Simulation summary

PBEsol+DMFT predicts that TiTaNiAu (No. 99) has an electronic specific heat coefficient of 5.184 mJ/(mol K²). PBEsol+DMFT predicts that Nb$_{10}$FeCo (No. 139) has an electronic specific heat coefficient of 35.86 mJ/(mol K²).